Simulation summary

Compound & Space group & Method & Result \\
\hline
AuAlGeSe4 & I-4 & r²SCAN & cell volume (14 atoms) 349.4 Å³ \\
silver protactinium fluoride Ag3PaF8 & I4/mmm & r²SCAN & cell volume (Z = 2) 362.4 Å³ \\
niobium rhenium sulfide NbReS4 & P-6m2 & rev-vdW-DF2 & cell volume (6 atoms) 109.9 Å³ \\
BaBi5 intermetallic & C2/m & PBEsol & cell volume (Z = 2) 399.3 Å³ \\